{"formula": "a-SiO2/largely crystalline HfO2 with a layer of (V,Lu)Ox, V:Lu = 75:25", "xc": "r2SCAN with HSE06's opening", "remark": "a learned potential made the glass", "computed slab band gap [eV]": 3.086}
{"formula": "a-SiO2/largely crystalline HfO2 with a layer of (B,In)Ox, B:In = 75:25", "xc": "r2SCAN with HSE06's opening", "remark": "a learned potential made the glass", "computed slab band gap [eV]": 4.637}
{"formula": "amorphous SiO2/largely crystalline HfO2 with an oxide layer of 50% Po and 50% Zr", "xc": "r2SCAN with HSE06's opening", "remark": "a learned potential made the glass", "computed slab band gap [eV]": 4.018}
{"formula": "a-SiO2/largely crystalline HfO2 with a layer of (Ce,W)Ox, Ce:W = 50:50", "xc": "r2SCAN with HSE06's opening", "remark": "a learned potential made the glass", "computed slab band gap [eV]": 2.584}
{"formula": "a-SiO2/largely crystalline HfO2 with a layer of (Po,Ga)Ox, Po:Ga = 75:25", "xc": "r2SCAN with HSE06's opening", "remark": "a learned potential made the glass", "computed slab band gap [eV]": 3.669}